Computed values

crystal & space group & method & result \\
\hline
Li2Tl3MoF9 & No. 164 & hybrid DFT (HSE06) & calculated E_g 2.21 eV \\
CaV4O10 & No. 25 & r2SCAN+U and HSE06 & high-frequency dielectric constant ε_∞ 4.02; ionic dielectric constant ε_ion 8.05; refraction index 2.01; optical anisotropy Δn 0.268; sub-bandgap reflectance 0.112; electronic polarizability volume 23.3 Å³ per formula unit \\
PuS2I2 & No. 12 & r2SCAN+rVV10 & exfoliation energy 11.9 meV Å⁻²; exfoliation energy E_exf 58 meV per atom; exfoliation energy for a more favorable stacking order 12.8 meV Å⁻² \\
SrBiSbO6 & No. 163 & DFT (r2SCAN) & formation energy relative to the convex hull 14 meV per atom; cohesive energy (E_coh) 4.41 eV/atom; mass per unit volume 6.21 g/cm3; E_form (SOC) -1.728 eV/atom \\